Simulation summary

Formula; Space group; Theory; Result
mercury(I) fluoride; #139; rVV10; conventional cell volume (8 atoms) 151.4 Å³
Zn2HgO3 (zinc mercury oxide); #12; PBEsol; "unit cell volume 143.3 Å³; number of atoms in the cell 12"
Hf3ZrO8; P1; r2SCAN+D3(BJ)-ATM; "unit cell volume 133.6 Å³; number of formula units Z 1; volume per atom 11.13 Å³"
Ca4C3S; #160; r2SCAN+rVV10; "conventional cell volume (hexagonal axes) 510.5 Å³; number of atoms in the cell 24; volume per atom 21.27 Å³"
Bi2IrTe5; R-3m; r2SCAN+rVV10; volume of the conventional unit cell (hexagonal axes, Z = 12) 2974 Å³
cuprous chromite; #141; r2SCAN+U; unit cell volume (32 atoms) 324.5 Å³
CdEuGeS4; #40; PBE+D3; conventional cell volume (Z = 4) 646.8 Å³
ScAlGe (scandium aluminum germanide); #129; r2SCAN+SOC; cell volume V (6 atoms) 107.6 Å³